Calculated properties

Calculations on Co2 Ni4 Pd1 Pt1 [Pmmm, No. 47] (uniaxial strain ε = +0.5% along [100]) with PBEsol yield a longest center-to-vertex distance in the Ni coordination polyhedron of 2.547 Å and a mean lateral strain ε$_{lat}$ of -0.187 %.